Simulation summary

DFT-r2SCAN gives In5Ga2Sn4 in P2/m an energy above hull of 133 meV/atom, a cohesive energy of 2.66 eV/atom, a states at Fermi level of 0.44 per eV per atom, an unenhanced Sommerfeld coefficient of 11.4 mJ/(mol K²), a density of 7.03 g/cm³ and a formation energy with spin-orbit coupling of 0.134 eV/atom.
DFT-r2SCAN gives SrPd4Ga8 in I4/mmm an energy above hull of 77 meV/atom, a cohesive energy of 3.66 eV/atom, a states at Fermi level of 0.32 per eV per atom, an unenhanced Sommerfeld coefficient of 9.9 mJ/(mol K²) and a density of 8.19 g/cm³.
DFT-r2SCAN gives Mg2CuAuSb2 in Pm an energy above hull of 4 meV/atom, a cohesive energy of 3.04 eV/atom, a states at Fermi level of 0.09 per eV per atom, an unenhanced Sommerfeld coefficient of 1.20 mJ/(mol K²), a density of 7.20 g/cm³ and a formation energy with spin-orbit coupling of -0.413 eV/atom.
DFT-r2SCAN gives HfTaMn4 in P-6m2 an energy above hull of 2 meV/atom, a cohesive energy of 4.68 eV/atom, a states at Fermi level of 0.50 per eV per atom, an unenhanced Sommerfeld coefficient of 7.02 mJ/(mol K²), a density of 10.68 g/cm³ and a formation energy with spin-orbit coupling of -0.141 eV/atom.
DFT-r2SCAN gives YCoRu in Imma an energy above hull of 7 meV/atom, a cohesive energy of 5.28 eV/atom, a states at Fermi level of 0.56 per eV per atom, an unenhanced Sommerfeld coefficient of 3.96 mJ/(mol K²) and a density of 8.22 g/cm³.
DFT-r2SCAN predicts that Ti3AuIn2 in P4/mmm has an energy above hull of 23 meV/atom, a cohesive energy of 4.04 eV/atom, a states at Fermi level of 0.45 per eV per atom, an unenhanced Sommerfeld coefficient of 6.30 mJ/(mol K²) and a density of 8.51 g/cm³.
DFT-r2SCAN predicts that MgPt2In4 in R-3m has an energy above hull of 61 meV/atom, a cohesive energy of 3.76 eV/atom, a states at Fermi level of 0.39 per eV per atom, an unenhanced Sommerfeld coefficient of 6.51 mJ/(mol K²), a density of 9.07 g/cm³ and a formation energy with spin-orbit coupling of -0.503 eV/atom.
DFT-r2SCAN predicts that TaRhIrZn in I-4m2 has an energy above hull of 0.0 meV/atom, a cohesive energy of 6.16 eV/atom, a states at Fermi level of 0.27 per eV per atom, an unenhanced Sommerfeld coefficient of 2.56 mJ/(mol K²), a density of 15.32 g/cm³ and a formation energy with spin-orbit coupling of -0.658 eV/atom.
DFT-r2SCAN predicts that Zr2S3 in R-3 has an energy above hull of 46 meV/atom, a cohesive energy of 5.87 eV/atom, a states at Fermi level of 0.40 per eV per atom, an unenhanced Sommerfeld coefficient of 4.65 mJ/(mol K²) and a density of 4.39 g/cm³. Experiment gives Zr2S3 (phase not stated) a density of 4.29 g/cm³.
DFT-r2SCAN gives Sr5Cd4In in P4/mmm an energy above hull of 5 meV/atom, a cohesive energy of 1.95 eV/atom, a states at Fermi level of 0.67 per eV per atom, an unenhanced Sommerfeld coefficient of 15.9 mJ/(mol K²) and a density of 5.03 g/cm³.
DFT-r2SCAN predicts that Ca2Ni4ZnSb3 in P-4m2 has an energy above hull of 17 meV/atom, a cohesive energy of 3.72 eV/atom, a states at Fermi level of 0.50 per eV per atom, an unenhanced Sommerfeld coefficient of 11.8 mJ/(mol K²), a density of 6.65 g/cm³ and a formation energy with spin-orbit coupling of -0.531 eV/atom.
DFT-r2SCAN gives PdAu2In4 in R-3m an energy above hull of 38 meV/atom, a cohesive energy of 3.28 eV/atom, a states at Fermi level of 0.38 per eV per atom, an unenhanced Sommerfeld coefficient of 6.37 mJ/(mol K²), a density of 10.2 g/cm³ and a formation energy with spin-orbit coupling of -0.358 eV/atom.
DFT-r2SCAN predicts that La4MgIn12 in Im-3m has an energy above hull of 11 meV/atom, a cohesive energy of 3.28 eV/atom, a states at Fermi level of 0.62 per eV per atom, an unenhanced Sommerfeld coefficient of 25.0 mJ/(mol K²) and a density of 7.09 g/cm³.
DFT-r2SCAN gives Ta2Nb3 in C2/m an energy above hull of 0.0 meV/atom, a cohesive energy of 7.05 eV/atom, a states at Fermi level of 1.24 per eV per atom, an unenhanced Sommerfeld coefficient of 14.60 mJ/(mol K²), a density of 11.8 g/cm³ and a formation energy with spin-orbit coupling of -0.008 eV/atom. As measured, Nb0.6Ta0.4 (alloy, Im-3m) has a Sommerfeld coefficient of 6.7 mJ/(mol K²).
DFT-r2SCAN gives Sr2Rh4GaSn3 in P-4m2 an energy above hull of 21 meV/atom, a cohesive energy of 4.48 eV/atom, a states at Fermi level of 0.49 per eV per atom, an unenhanced Sommerfeld coefficient of 11.5 mJ/(mol K²), a density of 7.84 g/cm³ and a formation energy with spin-orbit coupling of -0.679 eV/atom.
r2SCAN+rVV10 predicts that Ba2Pt4InBi3 in P-4m2 has an energy above hull of 31 meV/atom, a cohesive energy of 4.62 eV/atom, a states at Fermi level of 0.57 per eV per atom, an unenhanced Sommerfeld coefficient of 13.3 mJ/(mol K²), a density of 11.7 g/cm³ and a formation energy with spin-orbit coupling of -0.619 eV/atom.